DFT results

| compound | space group | functional | N(E) within ~0.2 eV of EF [states/eV per atom] | G_VRH [GPa] | Hill-averaged Young's modulus [GPa] | Poisson's ratio νH in the Hill approximation | isotropic aggregate VP [km/s] | polycrystalline transverse sound velocity [km/s] |
|---|---|---|---|---|---|---|---|---|
| MnTa2 | P21/m, monoclinic | PBEsol | 0.919 | 54.36 | 151.0 | 0.389 | 4.444 | 1.898 |